Simulation summary

1. Sc$_4$CoPd$_2$Ag (R$\bar{3}$m, rhombohedral): r2SCAN meta-GGA distance between the nearest scandium and cobalt atoms 2.73 Å, distance between the nearest scandium and palladium atoms 2.76 Å, distance between the nearest scandium and silver atoms 2.90 Å
2. SrZr$_4$(PO$_4$)$_6$ (R$\bar{3}$, rhombohedral), Sr on the Zr site, 6c position, (x, y, z) = (0, 0, 0.15): r²SCAN with HSE06 band edges (remark: further charges may be stable) zero-phonon line (ZPL) for electron capture at q = -1 4.12 eV, Franck–Condon relaxation energy on electron trapping by the -1 charge state 1.56 eV, mean phonon energy E$_{ph}$ for capture of an electron by the -1 charge state 82 meV, lower bound on the Huang–Rhys factor S for electron capture in charge state -1 18.9, classical CC-diagram barrier to nonradiative electron trapping by a defect of charge -1 1.05 eV, emission peak energy for radiative electron capture in charge state -1 2.56 eV